DFT results

olivine YbNaGeO4 by r²SCAN -> hull distance 0.0 meV per atom, cohesive energy 5.14 eV/atom, calculated density 5.89 g/cm³, ΔHf (incl. SOC) -2.541 eV/atom
potassium dibromotetranitroplatinate(IV) in P21/c, no. 14 by r²SCAN -> hull distance 21 meV per atom, cohesive energy 3.78 eV/atom, calculated density 3.56 g/cm³, ΔHf (incl. SOC) -0.723 eV/atom
Ag2Mn(BO3)2 in R-3 by r2SCAN+U -> hull distance 45 meV per atom, calculated density 5.57 g/cm³
CuHo2B8O16 in Pbam, no. 55 by r²SCAN (remark: 4f levels left out) -> hull distance 23 meV per atom, calculated density 4.65 g/cm³, net moment of the non-4f electrons 1 μB per formula unit
C9H12CuN4O4 in P-1, no. 2 by r2SCAN+rVV10 -> hull distance 188 meV per atom, cohesive energy 4.75 eV/atom, calculated density 1.83 g/cm³
Zr2ON2 in P1, no. 1 by r²SCAN -> hull distance 6 meV per atom, cohesive energy 7.16 eV/atom, calculated density 5.76 g/cm³
Li4ZnSeO6 in C2 by r²SCAN -> hull distance 22 meV per atom, cohesive energy 3.97 eV/atom, calculated density 4.25 g/cm³
cubic magnesium hexafluorozirconate by r²SCAN -> hull distance 0.0 meV per atom, cohesive energy 5.55 eV/atom, calculated density 3.00 g/cm³
ScMgRbCl6 in P-31c, no. 163 by r2SCAN+rVV10 -> hull distance 15 meV per atom, cohesive energy 4.03 eV/atom, calculated density 2.34 g/cm³
U2Ra2O7 in Imma, no. 74 by r2SCAN+U -> hull distance 0.0 meV per atom, calculated density 8.72 g/cm³
Ca2TeBr2 in P-3m1, no. 164 by r2SCAN+rVV10 -> hull distance 11 meV per atom, cohesive energy 4.12 eV/atom, calculated density 3.79 g/cm³, ΔHf (incl. SOC) -2.132 eV/atom
Ga5Y9S21 in R3, no. 146 by r²SCAN -> hull distance 28 meV per atom, cohesive energy 5.05 eV/atom, calculated density 4.07 g/cm³